First-principles data

- Nb3Ga4 (No. 71): SevenNet-0 (machine-learned potential) ΔHf -0.21 eV atom⁻¹
- Nb3Se2 (No. 139): r2SCAN vF,rms 0.63 ×10⁶ m/s, electron–phonon coupling-weighted log-average phonon energy ħω_log 17 meV, coupling-weighted RMS phonon energy 20 meV, Eliashberg function moment 2∫ω α²F(ω) dω 160 meV², λ-weighted median phonon energy 18 meV, maximum phonon energy 35 meV
- NASICON-type silver titanium phosphate: r2SCAN in-plane (ab) hole effective mass 6.0 m0, m*h,∥c 2.2 m0
- Lu2ScAlO6 (C2/m), +3% uniaxial strain along [010], other dimensions held: MACE-MPA-0 (machine-learned potential) elastic strain energy 8.672 meV/atom, σ (uniaxial, tension positive) 8.083 GPa